First-principles data

YZr2Al [P4/mmm] by optPBE-vdW → unit cell volume 91.18 Å³, number of formula units Z 1
RuPdGe [P4/nmm] by r2SCAN (remark: doubtful) → unit cell volume 92.59 Å³, number of formula units Z 2
UCrB4 [Pbam] by r2SCAN → unit-cell volume 235.4 Å³, number of formula units Z 4
K2TeBr4I2 [I4/m] by PET-MAD-S 1.6 (machine-learned potential) → unit cell volume (18 atoms) 666.9 Å³
Zr2CuSb3 [P-4m2] by r2SCAN → cell volume V (Z = 1) 133.1 Å³, volume per atom 22.19 Å³
Bi3As [Cm] by AM05 → cell volume 253.1 Å³, number of formula units Z 2
YFeAsO6 [P1] by r2SCAN+U+rVV10 → cell volume (72 atoms) 842.4 Å³
zinc-blende BP by CHGNet 0.3.0 (machine-learned potential) → unit cell volume 93.66 Å³, number of atoms in the cell 8